Simulation summary

r²SCAN predicts that the 193Ir Mössbauer effect in Ba2LuIrO6 (Fm-3m, no. 225) has an Ir isomer shift δ (vs. Ir metal) of -0.13 mm/s and a Mössbauer quadrupole splitting of iridium of 0.00 mm/s.

r²SCAN predicts that ordered WSe0.5S1.5 (P63/mmc, no. 194) has a modulus of elasticity in shear of 30 GPa and an E of 73 GPa.

r²SCAN+U gives La3BiMn8O20 (Pm, no. 6) an electron effective mass of 5.90 m_0.

r²SCAN predicts that beta-Zn(OH)Cl has a density of 3.59 g/cc, an energy relative to competing phases of -17 meV/atom and a cohesive energy Ec of 3.34 eV per atom.